With DFT-r2SCAN, we obtain for MnGe [P213] a maximum phonon frequency of 273 cm^-1, an average phonon frequency ⟨ω⟩ of 166 cm^-1, a first-moment Debye temperature of 318 K, a maximum phonon gap width Δω<sub>max</sub> of 0 cm^-1, a zero-point energy of 30.9 meV/atom and a c<sub>v</sub> at 298 K of 0.369 J/(g K).
Calculations on ordered BaAgSb<sub>0.5</sub>P<sub>0.5</sub> [P-6m2, hexagonal] with r2SCAN+rVV10 (remark: may be too low, without LO-TO splitting) yield a maximum phonon frequency of 228 cm^-1.
With DFT-r2SCAN, we obtain for CrAl<sub>2</sub>S<sub>4</sub> [P-1, triclinic] a maximum phonon frequency of 477 cm^-1, a highest zone-centre LO frequency of 471 cm^-1, an average phonon frequency ⟨ω⟩ of 253 cm^-1, a first-moment Debye temperature of 485 K, a maximum phonon gap width Δω<sub>max</sub> of 0 cm^-1 and a zero-point energy of 47.0 meV/atom.
Calculations on Al<sub>2</sub>SrGe<sub>2</sub>O<sub>8</sub> [P-3, trigonal] with DFT-r2SCAN yield a maximum phonon frequency of 1148 cm^-1, a highest zone-centre LO frequency of 1148 cm^-1, an average phonon frequency ⟨ω⟩ of 427 cm^-1, a first-moment Debye temperature of 818 K, a maximum phonon gap width Δω<sub>max</sub> of 135 cm^-1 and a zero-point energy of 79.3 meV/atom.
With r2SCAN+U, we obtain for strontium cobalt vanadate (SrCo<sub>2</sub>V<sub>2</sub>O<sub>8</sub>) [I4<sub>1</sub>cd, tetragonal] a maximum phonon frequency of 927 cm^-1, an average phonon frequency ⟨ω⟩ of 368 cm^-1, a first-moment Debye temperature of 706 K, a maximum phonon gap width Δω<sub>max</sub> of 270 cm^-1, a zero-point energy of 68.4 meV/atom and a c<sub>v</sub> at 298 K of 0.563 J/(g K).
With r2SCAN+U, we obtain for CoTi<sub>2</sub>O<sub>10</sub>P<sub>2</sub> [P2<sub>1</sub>/c, monoclinic] a maximum phonon frequency of 1217 cm^-1, a highest zone-centre LO frequency of 1213 cm^-1, an average phonon frequency ⟨ω⟩ of 479 cm^-1, a first-moment Debye temperature of 918 K, a maximum phonon gap width Δω<sub>max</sub> of 156 cm^-1 and a zero-point energy of 89.0 meV/atom.
With DFT-r2SCAN, we obtain for ordered AgBSe<sub>1.5</sub>S<sub>0.5</sub> [C2, monoclinic] a maximum phonon frequency of 665 cm^-1, a highest zone-centre LO frequency of 647 cm^-1, an average phonon frequency ⟨ω⟩ of 249 cm^-1, a first-moment Debye temperature of 478 K, a maximum phonon gap width Δω<sub>max</sub> of 109 cm^-1 and a zero-point energy of 46.4 meV/atom.
Calculations on antifluorite potassium selenide with r2SCAN+rVV10 yield a maximum phonon frequency of 173 cm^-1, a highest zone-centre LO frequency of 173 cm^-1, an average phonon frequency ⟨ω⟩ of 106 cm^-1, a first-moment Debye temperature of 204 K, a maximum phonon gap width Δω<sub>max</sub> of 0 cm^-1 and a zero-point energy of 19.7 meV/atom.
Calculations on Ga<sub>6</sub>Nb<sub>10</sub>C [P-31m, trigonal] with DFT-r2SCAN yield a maximum phonon frequency of 536 cm^-1, an average phonon frequency ⟨ω⟩ of 204 cm^-1, a first-moment Debye temperature of 392 K, a maximum phonon gap width Δω<sub>max</sub> of 201 cm^-1, a zero-point energy of 38.0 meV/atom and a c<sub>v</sub> at 298 K of 0.284 J/(g K).
With DFT-r2SCAN, we obtain for Na<sub>3</sub>La<sub>9</sub>O<sub>27</sub>B<sub>8</sub> [P-62m, hexagonal] a maximum phonon frequency of 1386 cm^-1, a highest zone-centre LO frequency of 1382 cm^-1, an average phonon frequency ⟨ω⟩ of 444 cm^-1, a first-moment Debye temperature of 852 K, a maximum phonon gap width Δω<sub>max</sub> of 189 cm^-1 and a zero-point energy of 82.6 meV/atom.
With DFT-r2SCAN, we obtain for ordered Mg<sub>0.5</sub>Zn<sub>0.5</sub>S [Cm, monoclinic] a maximum phonon frequency of 418 cm^-1, a highest zone-centre LO frequency of 418 cm^-1, an average phonon frequency ⟨ω⟩ of 231 cm^-1, a first-moment Debye temperature of 443 K and a zero-point energy of 42.9 meV/atom.
With r2SCAN+rVV10, we obtain for Mn3PS8 [R-3m] (remark: may be too low, without LO-TO splitting) a maximum phonon frequency of 429 cm^-1.
Calculations on NpK<sub>3</sub>O<sub>4</sub> [P2/c, monoclinic] with DFT-r2SCAN yield a maximum phonon frequency of 626 cm^-1, an average phonon frequency ⟨ω⟩ of 240 cm^-1, a first-moment Debye temperature of 460 K, a maximum phonon gap width Δω<sub>max</sub> of 0 cm^-1, a zero-point energy of 44.6 meV/atom and a c<sub>v</sub> at 298 K of 0.416 J/(g K).
Calculations on CaMnTiP<sub>3</sub>O<sub>12</sub> [Cc, monoclinic] with r2SCAN+U yield a maximum phonon frequency of 1242 cm^-1, a highest zone-centre LO frequency of 1242 cm^-1, an average phonon frequency ⟨ω⟩ of 485 cm^-1, a first-moment Debye temperature of 930 K, a maximum phonon gap width Δω<sub>max</sub> of 230 cm^-1 and a zero-point energy of 90.1 meV/atom.
Calculations on Fe<sub>2</sub>MgO<sub>5</sub> [Cmcm, orthorhombic] with r2SCAN+U (remark: may be too low, without LO-TO splitting) yield a maximum phonon frequency of 727 cm^-1.
With DFT-r2SCAN, we obtain for Mn<sub>13</sub>Y<sub>10</sub>C<sub>18</sub> [I-43m, cubic] (remark: may be too low, without LO-TO splitting) a maximum phonon frequency of 1191 cm^-1.
Calculations on RuMgO<sub>4</sub> [P2/c, monoclinic] with DFT-r2SCAN (remark: may be too low, without LO-TO splitting) yield a maximum phonon frequency of 853 cm^-1.
With r2SCAN+rVV10, we obtain for Au2SbF8 [C2/m] (remark: may be too low, without LO-TO splitting) a maximum phonon frequency of 703 cm^-1.
With DFT-r2SCAN, we obtain for HfNF [P2<sub>1</sub>/c, monoclinic] a maximum phonon frequency of 854 cm^-1, a highest zone-centre LO frequency of 854 cm^-1, an average phonon frequency ⟨ω⟩ of 340 cm^-1, a first-moment Debye temperature of 651 K, a maximum phonon gap width Δω<sub>max</sub> of 0 cm^-1 and a zero-point energy of 63.2 meV/atom.
Calculations on Nb<sub>2</sub>SrBa<sub>3</sub>O<sub>9</sub> [P6<sub>3</sub>/m, hexagonal] with DFT-r2SCAN yield a maximum phonon frequency of 807 cm^-1, an average phonon frequency ⟨ω⟩ of 288 cm^-1, a first-moment Debye temperature of 552 K, a maximum phonon gap width Δω<sub>max</sub> of 45 cm^-1, a zero-point energy of 53.5 meV/atom and a c<sub>v</sub> at 298 K of 0.371 J/(g K).
With DFT-r2SCAN, we obtain for Zn<sub>2</sub>TeO<sub>5</sub> [C2/c, monoclinic] a maximum phonon frequency of 779 cm^-1, a highest zone-centre LO frequency of 779 cm^-1, an average phonon frequency ⟨ω⟩ of 360 cm^-1, a first-moment Debye temperature of 690 K, a maximum phonon gap width Δω<sub>max</sub> of 0 cm^-1 and a zero-point energy of 66.9 meV/atom.
Calculations on TmNaS<sub>2</sub> [R-3m, rhombohedral] with DFT-r2SCAN yield a maximum phonon frequency of 315 cm^-1, a highest zone-centre LO frequency of 315 cm^-1, an average phonon frequency ⟨ω⟩ of 182 cm^-1, a first-moment Debye temperature of 350 K, a maximum phonon gap width Δω<sub>max</sub> of 0 cm^-1 and a zero-point energy of 33.9 meV/atom.
With DFT-r2SCAN, we obtain for Ni<sub>3</sub>Ta<sub>2</sub>S<sub>8</sub> [Pbam, orthorhombic] a maximum phonon frequency of 417 cm^-1, an average phonon frequency ⟨ω⟩ of 256 cm^-1, a first-moment Debye temperature of 491 K, a maximum phonon gap width Δω<sub>max</sub> of 16 cm^-1, a zero-point energy of 47.6 meV/atom and a c<sub>v</sub> at 298 K of 0.354 J/(g K).
Calculations on Ca<sub>3</sub>Na<sub>2</sub>Si<sub>3</sub>O<sub>10</sub> [C2/c, monoclinic] with DFT-r2SCAN yield a maximum phonon frequency of 1061 cm^-1, a highest zone-centre LO frequency of 1061 cm^-1, an average phonon frequency ⟨ω⟩ of 424 cm^-1, a first-moment Debye temperature of 813 K, a maximum phonon gap width Δω<sub>max</sub> of 117 cm^-1 and a zero-point energy of 78.8 meV/atom.